Calculated properties

Task: estimate the r2SCAN+rVV10 with HSE06 band edges result for V_N in triclinic C8H14ClGaN6S2 (P-1) (site multiplicity 2, Wyckoff letter i, coordinates 0.2, 0.93, 0.91).
Answer: ε(0/+) − E_v 0.64 eV and E_c − ε(0/+) 1.63 eV

Q: What does r²SCAN give for orthorhombic Al2GaZr2 (Fdd2)?
A: The average QTAIM charge of Zr is 1.11 e, the average QTAIM charge of Ga is -1.43 e and the average QTAIM charge of Al is -0.39 e.

Q: What does r2SCAN+SOC give for electrons in YAg3Se3 (R-3)?
A: The absolute Seebeck coefficient S(T = 900 K) at doping level N = 1e+18 cm⁻³ is -419 μV/K, the absolute Seebeck coefficient S(T = 900 K) at doping level N = 1e+19 cm⁻³ is -231 μV/K and the absolute Seebeck coefficient S(T = 900 K) at doping level N = 1e+20 cm⁻³ is -90 μV/K.

Task: estimate the HSE06 result for In7AlP8 (F-43m).
Answer: calculated bandgap 1.70 eV

Q: What does r²SCAN give for hexagonal InPtY (P-62m)?
A: The orbital-resolved DOS at E_F for Y 4d (eV⁻¹ per Y atom) is 1.07, the orbital-resolved DOS at E_F for Pt 5d (eV⁻¹ per Pt atom) is 0.25, the orbital-resolved DOS at E_F for In 5s (eV⁻¹ per In atom) is 0.026 and the orbital-resolved DOS at E_F for In 5p (eV⁻¹ per In atom) is 0.85.

Q: What does r²SCAN give for KSnH (Ama2) (-1% biaxial strain in the (001) plane) (remark: without LO-TO splitting)?
A: The maximum zone-center phonon frequency (no LO-TO splitting) is 1538 cm^-1.

Q: What does PBEsol give for a (100) slab of tetragonal CoYSi (P4/nmm) (d_slab = 5.9 Å)?
A: The density of states within about 0.2 eV of the Fermi energy is 0.892 states/eV per atom.

Q: What does r2SCAN+rVV10 give for rhombohedral PbCs6I8 (R-3)?
A: The ΔH_f is -1.56 eV per atom.

Q: What does r²SCAN give for Ba2GaSi (Amm2)?
A: The shear elastic modulus is 18.4 GPa, the elastic modulus is 45.4 GPa, the Poisson ratio (ν) is 0.23, the ρ is 4.59 g cm⁻³, the bulk modulus (K) is 27.6 GPa and the Ranganathan–Ostoja-Starzewski anisotropy index is 1.0.

Task: estimate the AM05 result for cubic Ni2Lu (Fd-3m) (keeping the ScNi2 lattice).
Answer: net magnetic moment μ 0.00 μB per atom

Task: estimate the r2SCAN+rVV10 result for triclinic CrAc6Ge2S14 (P1).
Answer: zz component of the Cr electric-field-gradient tensor in its principal axis system -4.79 ×10²¹ V/m², Cr-site field-gradient asymmetry parameter 0.05, unsigned quadrupole coupling constant (QCC) of Cr 17.4 MHz and maximum chromium nuclear quadrupole resonance (NQR) frequency 8.70 MHz

Q: What does r²SCAN give for Zr3Co8Ga (P3m1)?
A: The zz component of the Ga electric-field-gradient tensor in its principal axis system is -0.40 ×10²¹ V/m², the Ga-site field-gradient asymmetry parameter is 0.00, the unsigned quadrupole coupling constant (QCC) of Ga is 1.63 MHz and the maximum gallium nuclear quadrupole resonance (NQR) frequency is 0.817 MHz.

Task: estimate the r²SCAN result for trigonal PtBiTeO6 (P-31c).
Answer: L* 53, a* value -6, b* value -7 and CIELAB chroma 9

Task: estimate the r²SCAN result for the (110) surface of Pb2WO5 (C2/m).
Answer: adsorption energy for H2O bound to a cationic metal or metalloid centre -0.56 eV

Task: estimate the r2SCAN+D3(BJ) result for trigonal Zn7CdO8 (P3m1).
Answer: mean atomic volume 12.2 Å3/atom

Task: estimate the r2SCAN+U shifted to the HSE06 gap result for rhombohedral IrNi2MgO6 (R3).
Answer: refractive index extrapolated to infinite wavelength 3.42, high-frequency dielectric constant ε_∞ 11.7, index of refraction at 589 nm 2.53, static electronic birefringence 0.091, Δn(589 nm) 0.193 and optical absorption edge at 1 μm⁻¹ (direct transitions only) 1.05 eV